Crystal; Symmetry; Method; Volume of the conventional unit cell (hexagonal axes) [Å³]; Number of atoms in the cell; Volume per atom [Å³]
MgCaPH; R3̄m; DFT-r2SCAN; 444.9; 24; 18.54